First-principles data

formula, theory, result
ZrSi2(010)/MgGeN2(100), r²SCAN+rVV10, shortest film–substrate distance 2.10 Å
"CdZnTe2(001) [zincblende (100)]/InAs(100), lattice match 3", r²SCAN+rVV10, shortest cross-interface distance d_min 2.42 Å
Pt(100)/MgO(100), r²SCAN+rVV10, shortest film–substrate distance 2.16 Å; interfacial dipole shift 1.92 eV
ThIr5(0001)/Te2O5(001), r²SCAN+rVV10, shortest film–substrate distance 2.10 Å; interfacial dipole shift -1.10 eV
NbPd3(001)/AlGaAs2(001) [zincblende (100)], r²SCAN+rVV10, shortest film–substrate distance 2.59 Å; interfacial dipole shift 0.06 eV
C2/c CaAl4O7(100) on P42/mnm GeO2(101), r²SCAN+rVV10, shortest film–substrate distance 1.81 Å
"Cmc21 Si2N2O(100) on P4/mmm Ca3BN3(110), fit 2", r²SCAN+rVV10, shortest film–substrate distance 1.67 Å
Fm-3m PtIn2(111) on I41/amd TiO2(112), r²SCAN+rVV10, shortest film–substrate distance 2.23 Å; interfacial dipole shift -1.10 eV
PrB6(111)/La2O2S(0001), r²SCAN+rVV10, shortest film–substrate distance 1.53 Å; interfacial dipole shift 1.19 eV
BaAg5(11-21)/BeSe(110), r²SCAN+rVV10, shortest film–substrate distance 2.46 Å; interfacial dipole shift -1.32 eV
NbO(100)/Zn2SnO4(001) [spinel (100)], r²SCAN+rVV10, shortest film–substrate distance 2.09 Å; interfacial dipole shift -0.0822 eV
NdMg2(110)/HfPdSn(110), r²SCAN+rVV10, shortest film–substrate distance 2.74 Å; interfacial dipole shift -1.05 eV
I-42d SiO2(110) on P21/m TiS3(001), r²SCAN+rVV10, shortest film–substrate distance 1.97 Å
Pt(110)/rhombohedral CuAlO2(01-12), r²SCAN+rVV10, shortest film–substrate distance 2.17 Å; interfacial dipole shift 1.08 eV
P63/mmc TaS2(0001) on Pnma SrCaGe(100), r²SCAN+rVV10, shortest film–substrate distance 2.64 Å; interfacial dipole shift 3.95 eV
Pnma SrRuO3(010) on F-43m ZnSe(100), r²SCAN+rVV10, shortest film–substrate distance 1.90 Å; interfacial dipole shift 0.58 eV
Ga(001)/Bi2Se3O10(110), r²SCAN+rVV10, shortest film–substrate distance 1.95 Å; interfacial dipole shift -0.17 eV
Pbam Y4C5(100) on F-43m ZnSe(110), r²SCAN+rVV10, shortest film–substrate distance 2.18 Å; interfacial dipole shift -1.16 eV
"Ta(110)/hexagonal GaN(11-20), lattice match 2", r²SCAN+rVV10, shortest film–substrate distance 2.06 Å; interfacial dipole shift 0.833 eV
PdGa(100)/InI(010), r²SCAN+rVV10, shortest film–substrate distance 2.62 Å; interfacial dipole shift 0.68 eV
YB12(111)/V2AlC(0001), r²SCAN+rVV10, shortest film–substrate distance 2.06 Å
Ti3AlC(100)/BaCu2Se2(100), r²SCAN+rVV10, shortest film–substrate distance 2.43 Å; interfacial dipole shift -0.77 eV
Sm(0001)/WS2(0001), r²SCAN+rVV10, shortest film–substrate distance 2.79 Å; interfacial dipole shift -1.15 eV
ZrSi2(010)/BaTiF6(10-10), r²SCAN+rVV10, shortest film–substrate distance 2.14 Å